Calculated properties

Q: What does HSE06 give for AgB2O4 (I-42d)?
A: The computed electronic band gap is 2.02 eV.

Task: estimate the r2SCAN shifted to the HSE06 gap result for Li₃Pu₂S₆Ti (C2/m).
Answer: static index of refraction (electronic only) 2.71, ε_inf 7.34, 589 nm refractive index 3.04, Δn(λ → ∞) 0.554, optical birefringence at 589 nm 0.904 and photon energy hν at the 1 per micron onset of direct absorption 1.68 eV

Q: What does r²SCAN give for Ir₂Pt (Immm)?
A: The ε1 at 633 nm is -24 and the Im(ε) at 633 nm is 35.

Task: estimate the r2SCAN+U result for Sr6Mn2RuO12 (C2/m).
Answer: bulk modulus B0 131 GPa